{"compound": "CaMgGe2O6", "space_group": "C2/c", "system": "point defect F_O, site 8f at 0.14 0.26 0.66", "method": "r2SCAN with HSE06 band edges", "transition level above valence band (+1/-1) [eV]": 4.07, "transition level below conduction band (+1/-1) [eV]": 1.10}
{"compound": "Zn3TeSe2", "space_group": "Cc", "system": "point defect V_Te", "method": "DD-RSH-CAM", "transition level above valence band (+2/0) [eV]": 1.38, "transition level below conduction band (+2/0) [eV]": 1.43}
{"compound": "BeAs2", "space_group": "C2/c", "system": "point defect Sn_As, site 8f at 0.24 0.31 0.25", "method": "r2SCAN with HSE06 band edges", "transition level above valence band (0/-1) [eV]": 0.03, "transition level below conduction band (0/-1) [eV]": 0.98}
{"compound": "Nb2PS10", "space_group": "P21212", "system": "point defect Br_S, site 4c at 0.19 0.72 0.07", "method": "HSE", "remark": "further charges may be stable", "transition level above valence band (+1/-1) [eV]": 0.74, "transition level below conduction band (+1/-1) [eV]": 1.62}
{"compound": "Ba2ZnBi2", "space_group": "Ibam", "system": "point defect V_Ba", "method": "r2SCAN+rVV10 with HSE06 band edges", "transition level above valence band (0/-1) [eV]": 0.01, "transition level below conduction band (0/-1) [eV]": 0.54, "transition level above valence band (-1/-2) [eV]": 0.04, "transition level below conduction band (-1/-2) [eV]": 0.51}
{"compound": "MgNb2O6", "space_group": "Pbcn", "system": "point defect H_i", "method": "DD-RSH-CAM", "transition level above valence band (+1/0) [eV]": 4.71, "transition level below conduction band (+1/0) [eV]": 1.82, "transition level above valence band (0/-1) [eV]": 6.43, "transition level below conduction band (0/-1) [eV]": 0.10}
{"compound": "Sr2ScSbO6", "space_group": "P21/c", "system": "point defect N_O, site 4e at 0.31 0.23 0.03", "method": "HSE", "transition level above valence band (+1/0) [eV]": 1.40, "transition level below conduction band (+1/0) [eV]": 4.31, "transition level above valence band (0/-1) [eV]": 2.25, "transition level below conduction band (0/-1) [eV]": 3.45}
{"compound": "clinoenstatite (MgSiO3)", "system": "point defect Mg_Si, site 4e at 0.05 0.16 0.82", "method": "HSE", "transition level above valence band (-1/-2) [eV]": 2.90, "transition level below conduction band (-1/-2) [eV]": 3.83}
{"compound": "InAlSb2", "space_group": "P-4m2", "system": "C on Sb's site", "method": "r2SCAN+rVV10 with HSE06 band edges", "transition level above valence band (0/-1) [eV]": 0.03, "transition level below conduction band (0/-1) [eV]": 1.23}
{"compound": "olivine-type Ca2SiS4", "system": "point defect Li_Ca, site 4a at 0 0 0", "method": "r2SCAN with HSE06 band edges", "transition level above valence band (0/-1) [eV]": 1.10, "transition level below conduction band (0/-1) [eV]": 3.15}
{"compound": "Ga2TeSe2", "space_group": "I41md", "system": "Te on Ga's site", "method": "HSE", "remark": "From another starting structure this defect rearranged the whole cell, so a lower form exists, its energies are upper limits, and its levels may be wrong", "transition level above valence band (+2/+1) [eV]": 0.04, "transition level below conduction band (+2/+1) [eV]": 2.48, "transition level above valence band (+1/0) [eV]": 0.78, "transition level below conduction band (+1/0) [eV]": 1.75, "transition level above valence band (0/-1) [eV]": 0.99, "transition level below conduction band (0/-1) [eV]": 1.53}
{"compound": "W2MoSe2S4", "space_group": "P-6m2", "system": "point defect H_i", "method": "HSE", "transition level above valence band (+1/0) [eV]": 1.41, "transition level below conduction band (+1/0) [eV]": 0.07}
{"compound": "AlSnSbO6", "space_group": "P-31c", "system": "point defect V_Sb", "method": "HSE", "remark": "further charges may be stable", "transition level above valence band (+3/+2) [eV]": 0.66, "transition level below conduction band (+3/+2) [eV]": 2.90, "transition level below conduction band (+2/+1) [eV]": 2.27, "transition level above valence band (+1/0) [eV]": 1.83, "transition level below conduction band (+1/0) [eV]": 1.73}
{"compound": "β-Ga2O3", "system": "(In_Ga + O_i) complex", "method": "HSE", "remark": "the host may rearrange around In_Ga–O_i(+2)", "transition level above valence band (+2/+1) [eV]": 0.67, "transition level below conduction band (+2/+1) [eV]": 3.52}
{"compound": "CaC2O4", "space_group": "Pmna", "system": "point defect H_i", "method": "DD-RSH-CAM", "transition level above valence band (+1/0) [eV]": 5.53, "transition level below conduction band (+1/0) [eV]": 2.96, "transition level above valence band (0/-1) [eV]": 5.71, "transition level below conduction band (0/-1) [eV]": 2.78}
{"compound": "beta-Si3N4", "system": "(C_Si + V_Si) complex", "method": "HSE", "remark": "the host may rearrange around C_Si–v_Si(-1); the host may rearrange around C_Si–v_Si(-2); C_Si–v_Si can rearrange into a lower defect", "transition level above valence band (-1/-2) [eV]": 2.29, "transition level below conduction band (-1/-2) [eV]": 3.49}